Rh2CrSi (space group Cmcm) was studied in r²SCAN, where its average Bader volume per Rh atom equals 16.4 Å3, its average Bader volume per Cr atom equals 10.2 Å3 and its average Bader volume per Si atom equals 10.3 Å3.
Within r²SCAN, Ti4Al2CO (space group P-3m1) is found to have an average Bader volume per Ti atom of 10.6 Å3, an average Bader volume per Al atom of 20.9 Å3, an average Bader volume per C atom of 12.4 Å3 and an average Bader volume per O atom of 10.4 Å3.
MgNbPt6 (space group P4/mmm) was studied in r²SCAN, where its average Bader volume per Mg atom equals 5.1 Å3, its average Bader volume per Nb atom equals 11.3 Å3 and its average Bader volume per Pt atom equals 17.8 Å3.
YZrSe3 (space group C2) was studied in r2SCAN+rVV10, where its average Bader volume per Y atom equals 14.9 Å3, its average Bader volume per Zr atom equals 14.2 Å3 and its average Bader volume per Se atom equals 32.9 Å3.
Within r²SCAN, Ho2ZrS5 (space group Pnma) is found to have an average Bader volume per Ho atom of 14.9 Å3, an average Bader volume per Zr atom of 12.3 Å3 and an average Bader volume per S atom of 23.8 Å3.
Within r2SCAN+rVV10, La2ZnSb4 (space group P-4m2) is found to have an average Bader volume per La atom of 23.1 Å3, an average Bader volume per Zn atom of 16.8 Å3 and an average Bader volume per Sb atom of 34.0 Å3.
Within r2SCAN+rVV10, USn2F8 (space group C2/m) is found to have an average Bader volume per U atom of 15.9 Å3, an average Bader volume per Sn atom of 18.9 Å3 and an average Bader volume per F atom of 13.0 Å3.
Within r²SCAN, Sc6Ni5Ge (space group Cmmm) is found to have an average Bader volume per Sc atom of 10.9 Å3, an average Bader volume per Ni atom of 20.6 Å3 and an average Bader volume per Ge atom of 24.6 Å3.
Bi3SbAs4 (space group Pm-3m) was studied in r2SCAN+rVV10, where its average Bader volume per Bi atom equals 25.7 Å3, its average Bader volume per Sb atom equals 26.0 Å3 and its average Bader volume per As atom equals 26.1 Å3.
Within r²SCAN, SrPd2In3 (space group Cmcm) is found to have an average Bader volume per Sr atom of 21.0 Å3, an average Bader volume per Pd atom of 22.4 Å3 and an average Bader volume per In atom of 24.0 Å3.
Ba3Ag2Ga4 (space group C2/m) was studied in r²SCAN, where its average Bader volume per Ba atom equals 29.7 Å3, its average Bader volume per Ag atom equals 29.9 Å3 and its average Bader volume per Ga atom equals 28.7 Å3.